With r²SCAN, we obtain for Li2GeVO5 in P4/nmm a volume of the conventional unit cell of 190.8 Å³, a number of atoms in the cell of 18 and a volume per atom of 10.60 Å³. Calculations on CaAl2Si2 in P-3m1 with PBEsol+D3 yield a unit-cell volume (5 atoms) of 101.6 Å³.